DFT results

| compound | symmetry | functional | result |
|---|---|---|---|
| Hf₂ZrSi₂ | Pmc2₁, no. 26 | a learned potential, quasi-harmonic to first order, at constant pressure, on a structure that the potential relaxed and DFT didn't | molar heat capacity Cp at 300 K using a machine-learning force field 114.0 J/(mol K) |
| W₃MoSe₂S₆ | P3m1, no. 156 | r²SCAN+rVV10 | entropy of lattice vibrations at 50 K 20 J/(mol K); entropy of lattice vibrations at 100 K 72 J/(mol K); entropy of lattice vibrations at 200 K 191 J/(mol K); entropy of lattice vibrations at 298 K 287 J/(mol K); entropy of lattice vibrations at 600 K 480 J/(mol K); entropy of lattice vibrations at 1000 K 629 J/(mol K) |